Calculated properties

As₂Se₃ (010) (P2₁/c) deposited on SrSiO₃ (100) (C2/c), fit 3 was studied in r2SCAN+rVV10 with HSE06 band edges, where its ΔE_v (As₂Se₃ relative to SrSiO₃) equals 1.98 eV and its ΔE_c (As₂Se₃ relative to SrSiO₃) equals -2.51 eV.
Al₂O₃ (0001) (R-3c) deposited on LaCuOS (101) (P4/nmm) was studied in r2SCAN+rVV10 with HSE06 band edges, where its ΔE_v (Al₂O₃ relative to LaCuOS) equals -3.56 eV and its ΔE_c (Al₂O₃ relative to LaCuOS) equals 1.78 eV.
Within r2SCAN+rVV10 with HSE06 band edges, GaN (110) (F-43m) deposited on SnSe (100) (Pnma) is found to have a ΔE_v (GaN relative to SnSe) of -1.48 eV and a ΔE_c (GaN relative to SnSe) of 0.54 eV.
HfO₂ (100) (P4₂/nmc) deposited on SrBiO₃ (10-1) (P2₁/c) was studied in r2SCAN+rVV10 with HSE06 band edges, where its ΔE_v (HfO₂ relative to SrBiO₃) equals -2.01 eV and its ΔE_c (HfO₂ relative to SrBiO₃) equals 3.21 eV.
Within DFT-HSE06, ZnTe (100) (F-43m) deposited on ZnSnSb₂ (100) (I-42d), fit 3 (remark: not checked against measurements) is found to have a ΔE_v (ZnTe relative to ZnSnSb₂) of -0.52 eV and a ΔE_c (ZnTe relative to ZnSnSb₂) of 1.16 eV.
Within r2SCAN+rVV10 with HSE06 band edges, Gd₂Ti₂O₇ (100) (Fd-3m) deposited on CdSe (11-20) (P6₃mc) (remark: 4f levels left out) is found to have a ΔE_v (Gd₂Ti₂O₇ relative to CdSe) of -1.40 eV and a ΔE_c (Gd₂Ti₂O₇ relative to CdSe) of 1.63 eV.
Within r2SCAN+rVV10 with HSE06 band edges, CaZn₂P₂ (0001) (P-3m1) deposited on AlP (111)A (F-43m) is found to have a ΔE_v (CaZn₂P₂ relative to AlP) of 0.288 eV and a ΔE_c (CaZn₂P₂ relative to AlP) of -0.481 eV.
Ca₂Sn (100) (Pnma) deposited on GaN (10-10) (P6₃mc) was studied in r2SCAN+rVV10 with HSE06 band edges, where its ΔE_v (Ca₂Sn relative to GaN) equals 2.41 eV and its ΔE_c (Ca₂Sn relative to GaN) equals -0.41 eV.
Within r2SCAN+rVV10 with dielectric-dependent hybrid r2SCAN band edges, CuCl (100) (F-43m) deposited on ZnS (100) (F-43m), fit 2 (remark: this method missed its lab check) is found to have a ΔE_v (CuCl relative to ZnS) of 0.77 eV and a ΔE_c (CuCl relative to ZnS) of -0.15 eV.
ZnS (100) (F-43m) deposited on Sr₂TiO₄ (001) (I4/mmm) was studied in r2SCAN+rVV10 with HSE06 band edges, where its ΔE_v (ZnS relative to Sr₂TiO₄) equals 1.14 eV and its ΔE_c (ZnS relative to Sr₂TiO₄) equals 1.01 eV.
Within r2SCAN+rVV10 with HSE06 band edges, P-4m2 InGaAs2(100) [zincblende (110)] on I-43d Th3P4(110) is found to have a ΔE_v (InGaAs₂ relative to Th₃P₄) of 0.12 eV and a ΔE_c (InGaAs₂ relative to Th₃P₄) of 0.13 eV.
Cu₂MgSiSe₄ (110) (Pmn2₁) deposited on AlInN₂ (010) (Pmc2₁) [wurtzite (10-10)] was studied in r2SCAN+rVV10 with HSE06 band edges, where its ΔE_v (Cu₂MgSiSe₄ relative to AlInN₂) equals 0.50 eV and its ΔE_c (Cu₂MgSiSe₄ relative to AlInN₂) equals 0.10 eV.